Simulation summary

MACE-MPA-0 (machine-learned potential) run on monoclinic CaNbO6Sr2 [C2/m] finished: lowest zone-center optical phonon frequency (negative if imaginary) = -73.28 cm^-1
r2SCAN+rVV10 run on monoclinic I6Mg2Mn [C2/m], on the lattice of Mg2CaI6 finished: lowest zone-center optical phonon frequency (negative if imaginary) = 42.05 cm^-1